Calculated properties

1. SnI₂O₆F₂ in P2₁: r2SCAN+rVV10 elastic stiffness C11 100 GPa, elastic stiffness C12 19.6 GPa, elastic stiffness C13 31.0 GPa, elastic stiffness C22 58.2 GPa, elastic stiffness C23 23.0 GPa, elastic stiffness C33 83.7 GPa
2. BiSc₄PSe₂ in P2/m: DFT-r2SCAN elastic stiffness C44 62.6 GPa, elastic stiffness C55 58.3 GPa, elastic stiffness C66 53.5 GPa, elastic stiffness C15 -13.2 GPa, elastic stiffness C25 14.3 GPa, elastic stiffness C35 2.3 GPa
3. AuLa₄ in I4/m: DFT-r2SCAN elastic stiffness C16 4.3 GPa
4. As2Se3 in C2/m: r2SCAN+rVV10 elastic stiffness C44 38.4 GPa, elastic stiffness C55 17.7 GPa, elastic stiffness C66 11.1 GPa, elastic stiffness C15 -4.9 GPa, elastic stiffness C25 6.0 GPa, elastic stiffness C35 -5.9 GPa
5. La₃ONSe₂ in C2/m: DFT-r2SCAN elastic stiffness C46 11.2 GPa
6. Cu3S2F2 in P21/c: DFT-r2SCAN elastic stiffness C11 45.1 GPa, elastic stiffness C12 37.3 GPa, elastic stiffness C13 49.6 GPa, elastic stiffness C22 99.1 GPa, elastic stiffness C23 62.4 GPa, elastic stiffness C33 197 GPa
7. In₄LaCa₃ in R3̄m: DFT-r2SCAN elastic stiffness C11 84.2 GPa, elastic stiffness C12 24.6 GPa, elastic stiffness C13 16.6 GPa, elastic stiffness C33 90.6 GPa, elastic stiffness C44 18.2 GPa, elastic stiffness C14 -14.7 GPa
8. Ag₃Pt₂Mg₄ in C2/m: DFT-r2SCAN elastic stiffness C46 -28.6 GPa
9. Pb2Ti3O8 in C2/m: r2SCAN+rVV10 elastic stiffness C44 52.1 GPa, elastic stiffness C55 52.5 GPa, elastic stiffness C66 22.0 GPa, elastic stiffness C15 -7.0 GPa, elastic stiffness C25 -3.7 GPa, elastic stiffness C35 -29.5 GPa
10. KBCF₆ in P2₁/c: DFT-r2SCAN elastic stiffness C44 7.5 GPa, elastic stiffness C55 10.5 GPa, elastic stiffness C66 3.7 GPa, elastic stiffness C15 -5.0 GPa, elastic stiffness C25 -2.2 GPa, elastic stiffness C35 2.2 GPa
11. Al₆Pd₅ in Immm: DFT-r2SCAN elastic stiffness C11 245 GPa, elastic stiffness C12 131 GPa, elastic stiffness C13 79.6 GPa, elastic stiffness C22 201 GPa, elastic stiffness C23 130 GPa, elastic stiffness C33 238 GPa
12. CuK₂P₂O₇ in Pnma: DFT-r2SCAN elastic stiffness C11 42.7 GPa, elastic stiffness C12 18.5 GPa, elastic stiffness C13 17.9 GPa, elastic stiffness C22 168 GPa, elastic stiffness C23 28.8 GPa, elastic stiffness C33 44.2 GPa